First-principles data

Compound, Symmetry, Theory, Result
hexagonal BaYPd8B2, "P6/mmm, hexagonal", DFT (r2SCAN), "real part ε_1 of the complex permittivity for 633 nm light -1.4; optical dielectric constant (imaginary part, 633 nm) 22"
C2/c FeSiO3 clinopyroxene, -, r2SCAN+U, magnetic moment per atom 0.0 μB per atom